Simulation summary

Crystal; Symmetry; System; Theory; ρ(300 K) [uOhm cm]
cubic TmH2; -; -; r²SCAN; 14.0
Zr3Mo; Cmmm; same cell size and shape as Ta3Mo; r²SCAN; 38.3
PdAu3; Pmm2; -; GGA-PBEsol; 2.9
Sc2MgGe2; P4/mbm; -; r²SCAN; 30.0